Calculated properties

| crystal | space group | theory | result |
|---|---|---|---|
| monoclinic Ta<sub>2</sub>Rh<sub>4</sub>Zn<sub>3</sub> | C2/m | r2SCAN | partial DOS of Ta 5d states at E<sub>F</sub> per eV and Ta atom 0.48; partial DOS of Rh 4d states at E<sub>F</sub> per eV and Rh atom 0.33; partial DOS of Zn 3d states at E<sub>F</sub> per eV and Zn atom 0.008 |
| SrCoAl2 | Cmcm | r2SCAN | partial DOS of Sr 4d states at E<sub>F</sub> per eV and Sr atom 0.31; partial DOS of Co 3d states at E<sub>F</sub> per eV and Co atom 0.83; partial DOS of Al 3p states at E<sub>F</sub> per eV and Al atom 0.32 |
| CaCu2Ga2 | I4/mmm | r2SCAN | partial DOS of Ca 3d states at E<sub>F</sub> per eV and Ca atom 0.50; partial DOS of Cu 3d states at E<sub>F</sub> per eV and Cu atom 0.12; partial DOS of Ga 4s states at E<sub>F</sub> per eV and Ga atom 0.057; partial DOS of Ga 4p states at E<sub>F</sub> per eV and Ga atom 0.59 |
| orthorhombic ScMg<sub>5</sub>Pt<sub>6</sub> | Cmmm | r2SCAN | partial DOS of Sc 3d states at E<sub>F</sub> per eV and Sc atom 0.41; partial DOS of Pt 5d states at E<sub>F</sub> per eV and Pt atom 0.10 |
| YRu2 | Fd-3m | r2SCAN | partial DOS of Y 4d states at E<sub>F</sub> per eV and Y atom 0.23; partial DOS of Ru 4d states at E<sub>F</sub> per eV and Ru atom 1.11 |
| CeEuAgSi3 | Fmmm | r2SCAN | partial DOS of Ce 5d states at E<sub>F</sub> per eV and Ce atom 0.71; partial DOS of Ce 4f states at E<sub>F</sub> per eV and Ce atom 0.70; partial DOS of Eu 5d states at E<sub>F</sub> per eV and Eu atom 0.72; partial DOS of Eu 4f states at E<sub>F</sub> per eV and Eu atom 0.61; partial DOS of Ag 4d states at E<sub>F</sub> per eV and Ag atom 0.057; partial DOS of Si 3p states at E<sub>F</sub> per eV and Si atom 0.19 |
| Mg2Rh3O8 | C2/m | r2SCAN | partial DOS of Rh 4d states at E<sub>F</sub> per eV and Rh atom 0.90; partial DOS of O 2p states at E<sub>F</sub> per eV and O atom 0.23 |
| orthorhombic V<sub>3</sub>Pd | Cmmm | r2SCAN | partial DOS of V 3d states at E<sub>F</sub> per eV and V atom 0.89; partial DOS of Pd 4d states at E<sub>F</sub> per eV and Pd atom 0.29 |
| NiRhTe4 | C2/m | r2SCAN+rVV10 | partial DOS of Ni 3d states at E<sub>F</sub> per eV and Ni atom 0.29; partial DOS of Rh 4d states at E<sub>F</sub> per eV and Rh atom 0.23; partial DOS of Te 5s states at E<sub>F</sub> per eV and Te atom 0.015; partial DOS of Te 5p states at E<sub>F</sub> per eV and Te atom 0.38 |
| Ti3CTe3 | P21/m | r2SCAN+rVV10 | partial DOS of Ti 3d states at E<sub>F</sub> per eV and Ti atom 0.64; partial DOS of C 2p states at E<sub>F</sub> per eV and C atom 0.033; partial DOS of Te 5s states at E<sub>F</sub> per eV and Te atom 0.005; partial DOS of Te 5p states at E<sub>F</sub> per eV and Te atom 0.19 |
| hexagonal PdAs | P6<sub>3</sub>/mmc | r2SCAN | partial DOS of Pd 4d states at E<sub>F</sub> per eV and Pd atom 0.27; partial DOS of As 4s states at E<sub>F</sub> per eV and As atom 0.081; partial DOS of As 4p states at E<sub>F</sub> per eV and As atom 0.46 |
| monoclinic Sc<sub>2</sub>Ti<sub>4</sub>Sn<sub>3</sub>C<sub>3</sub> | C2/c | r2SCAN | partial DOS of Sc 3d states at E<sub>F</sub> per eV and Sc atom 0.36; partial DOS of Ti 3d states at E<sub>F</sub> per eV and Ti atom 0.65; partial DOS of Sn 5s states at E<sub>F</sub> per eV and Sn atom 0.021; partial DOS of Sn 5p states at E<sub>F</sub> per eV and Sn atom 0.17; partial DOS of C 2p states at E<sub>F</sub> per eV and C atom 0.041 |
| LaY2Fe | Pnma | r2SCAN | partial DOS of La 5d states at E<sub>F</sub> per eV and La atom 0.76; partial DOS of La 4f states at E<sub>F</sub> per eV and La atom 0.079; partial DOS of Y 4d states at E<sub>F</sub> per eV and Y atom 0.82; partial DOS of Fe 3d states at E<sub>F</sub> per eV and Fe atom 0.84 |
| Hf3Pt3Zn2 | P63/mcm | r2SCAN | partial DOS of Hf 5d states at E<sub>F</sub> per eV and Hf atom 0.90; partial DOS of Pt 5d states at E<sub>F</sub> per eV and Pt atom 0.20; partial DOS of Zn 3d states at E<sub>F</sub> per eV and Zn atom 0.010 |
| Mg4ZnGa2 | Cmcm | r2SCAN | partial DOS of Zn 3d states at E<sub>F</sub> per eV and Zn atom 0.004; partial DOS of Ga 4s states at E<sub>F</sub> per eV and Ga atom 0.085; partial DOS of Ga 4p states at E<sub>F</sub> per eV and Ga atom 0.40 |
| monoclinic W<sub>2</sub>Co<sub>3</sub>Ir<sub>3</sub> | Pm | r2SCAN | partial DOS of W 5d states at E<sub>F</sub> per eV and W atom 0.32; partial DOS of Co 3d states at E<sub>F</sub> per eV and Co atom 0.54; partial DOS of Ir 5d states at E<sub>F</sub> per eV and Ir atom 0.40 |